{"formula": "AlₓGa₁₋ₓAs (x = 0.3125)/GaAs interface grown on GaAs(001)", "xc": "HSE06 + SOC", "electron barrier from the first layer into the second [eV]": -0.233, "hole barrier from the first layer into the second [eV]": -0.181, "calculated first layer's gap [eV]": 1.718, "calculated second layer's gap [eV]": 1.304}
{"formula": "ordered Cd₀.₈₇₅Hg₀.₁₂₅S", "sg": "P3m1, #156", "xc": "PET-MAD-S 1.6 (machine-learned potential)", "remark": "without LO-TO splitting", "highest zone-center phonon frequency [cm-1]": 300}
{"formula": "AlPdZr₆", "sg": "I4/mmm, #139", "xc": "r2SCAN meta-GGA", "absorption of a small sphere in water (400 to 700 nm) [μm²/μm³]": 17, "absorption of a small sphere in water (700 to 1350 nm) [μm²/μm³]": 4.2}
{"formula": "C₅H₉DyN₂O₈", "sg": "C222₁, #20", "xc": "r2SCAN and r2SCAN+rVV10", "static dielectric constant": 6}
{"formula": "AlCuV", "sg": "P4/nmm, #129", "xc": "r2SCAN meta-GGA", "formation energy [eV/atom]": -0.2}
{"formula": "cubic BaTe(100)/cubic MgTe₂(100) heterointerface", "xc": "r2SCAN+rVV10 with HSE06 band edges", "valence offset (film less substrate) [eV]": -0.133, "conduction offset (film less substrate) [eV]": 0.169}
{"formula": "Bi₆ZnO₂₀As₄", "sg": "P1, #1", "xc": "r2SCAN meta-GGA", "elastic constant (C44) [GPa]": 46.4, "elastic constant (C55) [GPa]": 37.4, "elastic constant (C66) [GPa]": 23.3, "elastic constant (C14) [GPa]": 9.8, "elastic constant (C15) [GPa]": -18.0, "elastic constant (C16) [GPa]": -0.3}
{"formula": "CuGaSnSe4", "sg": "I-4", "xc": "r2SCAN + SOC", "remark": "The undoped crystal's own electrons and holes change the coefficient by 10 μV/K or more up to 10¹⁹ per cm³ at 900 K, and the second set's often at heavier doping and lower temperature too. Those values hang on the gap, and on giving electrons and holes the same relaxation time. r2SCAN usually makes a gap too narrow. HSE06 gives these bands a gap of 1.31 eV", "undoped Seebeck coefficient with scattering by density of states (600 K) [μV/K]": -585, "undoped Seebeck coefficient with scattering by density of states (900 K) [μV/K]": -377}
{"formula": "RhTl₂NaF₆", "sg": "Fm3̄m, #225", "xc": "r2SCAN meta-GGA", "electron density of states mass [m_e]": 2.4, "effective density of conduction states at 300 K [per cm³]": 9.1e+19, "distance to the next conduction band [eV]": 0.47, "hole mass [m_e]": 11, "hole density of states mass [m_e]": 44, "effective density of valence states at 300 K [per cm³]": 7.2e+21}
{"formula": "In₂GeSe", "sg": "I4̄2d, #122", "case": "(110) facet", "xc": "band alignment in G0W0 (on r2SCAN's bands)", "surface ionisation energy by G0W0 [eV]": 5.53, "surface electron affinity by G0W0 [eV]": 5.13, "margin for making hydrogen at pH 7 by G0W0 [eV]": -1.10, "margin for making oxygen at pH 7 by G0W0 [eV]": 0.27, "limiting margin for splitting neutral water by G0W0 at the most stable face [eV]": -1.10}
{"formula": "Co₃Mn₂Si", "sg": "Cmmm, #65", "case": "-1.5% biaxial strain in the (001) plane", "xc": "DFT (PBEsol)", "longest distance from Mn to its first shell of neighbours [Å]": 2.829, "strain normal to the (001) plane [%]": 1.710}
{"formula": "CaN₂Br₂", "sg": "C2/m, #12", "xc": "r2SCAN+rVV10 shifted to the HSE06 gap", "refractive index at 589 nm (at 31° from c)": 1.61, "refractive index at 589 nm (along b)": 1.64, "refractive index at 589 nm (at 21° from a)": 1.69}
{"formula": "Ni5PdSbTe2", "sg": "I4mm", "xc": "r2SCAN meta-GGA", "resistivity times mean free path along worst axis [×10⁻¹⁶ Ω m²]": 91.1}
{"formula": "Hf2C", "sg": "Fd-3m", "case": "dilute Si solute", "xc": "r2SCAN meta-GGA", "remark": "it replaces C", "heat of solution at saturation [eV]": 2.90, "change of volume [Å³ per solute atom]": 12.4}
{"formula": "ZnCa₂O₃", "sg": "Immm, #71", "case": "electrons in the conduction band", "xc": "HSE06 + SOC", "Seebeck coefficient at 300 K (doping 1e+18 per cm³) [μV/K]": -366, "Seebeck coefficient at 300 K (doping 1e+19 per cm³) [μV/K]": -179, "Seebeck coefficient at 300 K (doping 1e+20 per cm³) [μV/K]": -53}
{"formula": "SnZrMg", "sg": "P4/nmm, #129", "xc": "r2SCAN meta-GGA", "absorption of a small sphere in water (400 to 700 nm) [μm²/μm³]": 15, "absorption of a small sphere in water (700 to 1350 nm) [μm²/μm³]": 5.4}
{"formula": "SrBaAsI", "sg": "R3m, #160", "xc": "HISS", "lowest optical phonon at the zone centre (negative if imaginary) [cm⁻¹]": 53.89}
{"formula": "Eu3Sb5O12", "sg": "I-43m", "xc": "r2SCAN meta-GGA", "bulk over shear modulus": 1.52, "longitudinal sound speed [km/s]": 4.35, "transverse sound speed [km/s]": 2.58, "mean sound speed [km/s]": 2.86, "Debye temperature [K]": 336, "minimum lattice thermal conductivity [W/(m K)]": 0.83}
{"formula": "SnAg₃Te₃", "sg": "R3̄, #148", "case": "(21̄1̄6) facet", "xc": "r2SCAN+rVV10", "surface energy [J/m2]": 0.4}
{"formula": "bilayer with InOBr on top of HfS₂", "xc": "r2SCAN+rVV10 with HSE06 band edges", "remark": "this method failed a lab check: barrier for holes", "hole barrier from the lower sheet into the upper [eV]": 1.07}
{"formula": "Zn₃Ag₂La", "sg": "Cmcm, #63", "xc": "r2SCAN meta-GGA", "absorption of a small sphere in water (400 to 700 nm) [μm²/μm³]": 22, "absorption of a small sphere in water (700 to 1350 nm) [μm²/μm³]": 4.9}
{"formula": "SrLu2O4", "sg": "Fddd", "case": "K substituting for Sr, 1 in 4", "xc": "DD-PBE0", "calculated widest gap near the Fermi level [eV]": 4.567, "net spin moment of the cell [μB]": 1, "largest spin moment on one atom [μB]": 0.185}
{"formula": "double perovskite Cs2NaScCl6", "sg": "Fm-3m", "xc": "r2SCAN meta-GGA", "bulk modulus [GPa]": 23}
{"formula": "NbAgK₂S₄", "sg": "Fddd, #70", "xc": "r2SCAN + SOC", "valence spin splitting [meV]": 0.00, "valence spin splitting coefficient α [eV Å]": 0.00, "conduction spin splitting [meV]": 0.00, "conduction spin splitting coefficient α [eV Å]": 0.00}
{"formula": "defect chalcopyrite CdAl2S4", "sg": "I-4", "case": "electrons", "xc": "r2SCAN + SOC", "Seebeck coefficient at 900 K (doping 1e+18 per cm³) [μV/K]": -484, "Seebeck coefficient at 900 K (doping 1e+19 per cm³) [μV/K]": -289, "Seebeck coefficient at 900 K (doping 1e+20 per cm³) [μV/K]": -123}
{"formula": "SnGe4Se4Te", "sg": "R3m", "xc": "HSE06 hybrid DFT", "calculated band gap [eV]": 0.4}
{"formula": "TlLiS", "sg": "P4/nmm, #129", "case": "Tl vacancy defect", "xc": "r2SCAN+rVV10 with HSE06 band edges", "transition level above valence band (0/-1) [eV]": 0.01, "transition level below conduction band (0/-1) [eV]": 1.50}
{"formula": "IrRh₂Cr", "sg": "P4/mmm, #123", "xc": "r2SCAN + SOC", "orbital moments (spins along c, Cr) [μB]": 0.045}
{"formula": "MnRbP", "sg": "P4/nmm, #129", "xc": "r2SCAN+rVV10", "distance to the next valence band of its spin [eV]": 0.00}
{"formula": "Sc7GeS5", "sg": "Cmcm", "xc": "r2SCAN+rVV10", "shear modulus [GPa]": 56, "Young's modulus [GPa]": 142}
{"formula": "Bi₂Ge₂Te₅", "sg": "R3m, #160", "case": "at 600 K", "xc": "r2SCAN+rVV10", "lattice thermal conductivity [W/(m K)]": 0.72, "isotopically pure lattice thermal conductivity [W/(m K)]": 0.72, "lattice thermal conductivity in 100 nm grains [W/(m K)]": 0.65, "lattice thermal diffusivity [mm²/s]": 0.55, "isochoric heat capacity [MJ/(m³ K)]": 1.30, "heat capacity weighted anharmonic linewidth percent of frequency": 4.4}
{"formula": "Ir₂Rh₃Y₂B₄", "sg": "Fmmm, #69", "xc": "r2SCAN meta-GGA", "field gradient Vzz (Y) [×10²¹ V/m²]": 7.71, "field gradient's asymmetry (Y)": 0.78, "field gradient Vzz (B) [×10²¹ V/m²]": 1.00, "field gradient's asymmetry (B)": 0.63, "quadrupole coupling size (B) [MHz]": 0.980, "highest NQR line (B) [MHz]": 0.521}